Al2HfSc9 (P4/mmm) by r2SCAN -> average Bader volume of Sc 16.7 Å3, average Bader volume of Hf 44.2 Å3, average Bader volume of Al 37.0 Å3
BaCu2Au3 (P6/mmm) by r2SCAN -> average Bader volume of Ba 24.9 Å3, average Bader volume of Cu 13.5 Å3, average Bader volume of Au 22.7 Å3